Computed values

| Formula | Space group | System | Theory | Remark | Result |
|---|---|---|---|---|---|
| monoclinic Zr3Ca2O8 | C2/m | interstitial Zr | r2SCAN with HSE06 band edges | further charges may be stable | (0/1+) donor level above the valence band 4.57 eV; (0/1+) donor level below the conduction band 0.83 eV |
| orthorhombic In2CaS4 | Cccm | Ca-site vacancy | r2SCAN with HSE06 band edges | - | (2−/0) transition level above the valence band 1.07 eV; (2−/0) transition level below the conduction band 2.04 eV |
| orthorhombic MoMg3N4 | Pmn21 | interstitial Mo | r2SCAN with HSE06 band edges | further charges may be stable | (2+/3+) triple donor level above the valence band 1.37 eV; (2+/3+) triple donor level below the conduction band 2.89 eV |
| monoclinic Zn7MgO8 | Cm | Li on the Mg site | DD-RSH-CAM | further charges may be stable | (1−/0) acceptor level above the valence band 1.54 eV; (1−/0) acceptor level below the conduction band 2.83 eV |
| 3C-SiC | F-43m | N on C's site next to interstitial H | r2SCAN | - | (0/2+) transition level above the valence band 0.76 eV |
| Mg6TiO8 | Fm-3m | interstitial O | r2SCAN with HSE06 band edges | - | (2+/3+) triple donor level above the valence band 0.67 eV; (2+/3+) triple donor level below the conduction band 4.80 eV; (1+/2+) double donor level above the valence band 0.75 eV; (1+/2+) double donor level below the conduction band 4.72 eV; (0/1+) donor level above the valence band 1.40 eV; (0/1+) donor level below the conduction band 4.07 eV |
| Sr2(NO3)(OH)3 | P-62m | Sr vacancy | r2SCAN with HSE06 band edges | - | (2−/1−) double acceptor level above the valence band 2.39 eV; (2−/1−) double acceptor level below the conduction band 2.36 eV |
| orthorhombic GaY3S6 | Cmc21 | Ga-on-Y antisite defect, Wyckoff site 8b, x = 0.18, y = 0.4, z = 0.09 | HSE06 | further charges may be stable | (0/2+) transition level above the valence band 1.19 eV; (0/2+) transition level below the conduction band 1.91 eV; (2−/0) transition level above the valence band 2.29 eV; (2−/0) transition level below the conduction band 0.80 eV |
| monoclinic As2Se3 | C2/m | P on the Se site, 4i site at (0.27, 0, 0.33) | r2SCAN+rVV10 with HSE06 band edges | - | (1−/1+) transition level above the valence band 0.16 eV; (1−/1+) transition level below the conduction band 0.89 eV |
| hexagonal AlScCO | P63mc | C-on-O antisite defect | HSE06 | further charges may be stable | (1−/0) acceptor level above the valence band 0.46 eV; (1−/0) acceptor level below the conduction band 1.71 eV; (2−/1−) double acceptor level above the valence band 0.93 eV; (2−/1−) double acceptor level below the conduction band 1.25 eV |
| orthorhombic TiY2O5 | Pnma | O-site vacancy, Wyckoff site 4c, atomic coordinates 0.27, 0.25, 0.38 | DD-RSH-CAM | further charges may be stable | (1+/2+) double donor level above the valence band 4.66 eV; (1+/2+) double donor level below the conduction band 2.25 eV; (0/1+) donor level above the valence band 4.85 eV; (0/1+) donor level below the conduction band 2.06 eV |
| anatase TiO2 | - | complex of Y on the Ti site and N on the O site | r2SCAN | N_O–Y_Ti(+6) may not be converged; N_O–Y_Ti(+4) has rearranged away from the named sites; N_O–Y_Ti(+4) may not be converged; the host may rearrange around N_O–Y_Ti(+4); the host may rearrange around N_O–Y_Ti(+6) | (4+/6+) transition level above the valence band 0.49 eV |